Calculated properties

Task: estimate the PBEsol result for antiperovskite Lu3InN (Pm-3m).
Answer: phonon-limited TCR at 300 K 0.38 % per K